First-principles data

With DFT (r2SCAN), we obtain for tetragonal manganese iron hydride Mn2FeH5 (#107) a cell volume (16 atoms) of 119.4 Å³.
Calculations on tetragonal ordered InP0.8Sb0.2 (#82) with PBEsol+D3(BJ) yield a cell volume (20 atoms) of 533.5 Å³.
Calculations on LiEuGaS3 (C2/m) with DFT (r2SCAN) yield a cell volume (Z = 4) of 659.3 Å³ and a volume per atom of 27.47 Å³.
Calculations on monoclinic barium iron titanium oxide Ba7FeTi20O36 (#8) with r2SCAN+U yield a cell volume of 1595 Å³, a number of formula units Z of 2 and a volume per atom of 12.46 Å³.
Calculations on monoclinic ordered Cd0.5Zn0.5O (#8) with MACE-MPA-0 (machine-learned potential) yield a cell volume (24 atoms) of 349.4 Å³ and a volume per atom of 14.56 Å³.
With r2SCAN+rVV10, we obtain for triclinic vanadium oxide V8O (#2) a cell volume (Z = 1) of 111.3 Å³ and a volume per atom of 12.37 Å³.
With MACE-MPA-0+D3(BJ) (machine-learned potential), we obtain for Ga2TeSe (R3m) a cell volume (hexagonal axes) of 323.5 Å³ and a number of atoms in the cell of 12.
With EAM (force field), we obtain for orthorhombic intermetallic Pt3Ag7 (#25) a cell volume of 160.5 Å³ and a number of formula units Z of 1.
Calculations on CaGeF4 (Amm2) with PET-MAD-S 1.6 (machine-learned potential) yield a cell volume of 170.8 Å³ and a number of atoms in the cell of 12.
Calculations on orthorhombic intermetallic Hf2ZrGa3Al6 (#69) with MACE-MPA-0 (machine-learned potential) yield a cell volume (Z = 4) of 814.4 Å³.
With rVV10, we obtain for rhombohedral V2SSeTe2 (#160) a cell volume (hexagonal axes) of 406.3 Å³ and a number of formula units Z of 3.
With r2SCAN+rVV10, we obtain for trigonal SF7B (#143) a cell volume (Z = 1) of 119.6 Å³ and a volume per atom of 13.29 Å³.
With hybrid DFT (HSE06), we obtain for orthorhombic scandium zinc nitride Sc3ZnN (#63) a cell volume (Z = 4) of 343.6 Å³.
Calculations on rhombohedral Ca4N2BrI (#166) with PET-MAD-S 1.6 (machine-learned potential) yield a cell volume (hexagonal axes, 24 atoms) of 517.6 Å³.
With WC, we obtain for monoclinic SnHfSe2Te2 (#12) a cell volume of 343.2 Å³ and a number of formula units Z of 2.
With PET-OMat-S (machine-learned potential), we obtain for B2 ZnAu (Pm-3m) a cell volume of 32.33 Å³ and a number of formula units Z of 1.
With DFT (PBEsol), we obtain for fcc Ir (Fm-3m) a cell volume of 56.14 Å³, a number of atoms in the cell of 4 and a volume per atom of 14.04 Å³.
Calculations on tetragonal magnesium mercury zinc sulfide MgHg2Zn2S5 (#119) with PET-MAD-S 1.6 (machine-learned potential) yield a cell volume of 453.1 Å³, a number of atoms in the cell of 20 and a volume per atom of 22.66 Å³.
Calculations on monoclinic chromium vanadium oxide CrVO4 (#9) with hybrid DFT (HSE06) yield a cell volume (Z = 4) of 242.4 Å³ and a volume per atom of 10.10 Å³.
Calculations on rhombohedral magnesium scandium gallium oxide MgScGaO4 (#160) with DFT (PBEsol) yield a cell volume (hexagonal axes, Z = 3) of 236.1 Å³.
With DFT (r2SCAN), we obtain for Mg6IrAl2 (P-62m) a cell volume of 171.8 Å³ and a number of formula units Z of 1.
With DFT (r2SCAN), we obtain for tetragonal U2O2Te (#139) a cell volume of 204.9 Å³ and a number of formula units Z of 2.
Calculations on CrFePd3Pt3 (Amm2) with MACE-MPA-0 (machine-learned potential) yield a cell volume (16 atoms) of 239.7 Å³.
With PET-OMat-S (machine-learned potential), we obtain for Th3Ge2 (P4/mbm) a cell volume of 266.9 Å³, a number of formula units Z of 2 and a volume per atom of 26.69 Å³.
With PET-OMat-S+D3(BJ) (machine-learned potential), we obtain for monoclinic Al2In2P3As (#6) a cell volume of 374.6 Å³ and a number of formula units Z of 2.
Calculations on Sn2BiSbSe2S3 (Cm) with PET-OMat-S (machine-learned potential) yield a cell volume of 508.6 Å³ and a number of atoms in the cell of 18.
With r2SCAN+rVV10, we obtain for Ba2Au (I4/mcm) a cell volume (Z = 4) of 478.0 Å³.
Calculations on monoclinic SrICl (#11) with r2SCAN+rVV10 yield a cell volume of 222.1 Å³ and a number of atoms in the cell of 6.
Calculations on IrAsTe (P213) with r2SCAN+rVV10 yield a cell volume (Z = 4) of 236.4 Å³ and a volume per atom of 19.70 Å³.
With PET-MAD-S 1.6 (machine-learned potential), we obtain for Al6P3SbAs2 (Pm) a cell volume of 272.0 Å³, a number of atoms in the cell of 12 and a volume per atom of 22.67 Å³.
With MACE-MPA-0+D3(BJ) (machine-learned potential), we obtain for cubic barium tin lead oxide Ba2SnPbO6 (#225) a cell volume of 609.0 Å³ and a number of formula units Z of 4.
Calculations on Al2ZnO4 spinel with DFT (PBEsol) yield a cell volume (56 atoms) of 533.9 Å³.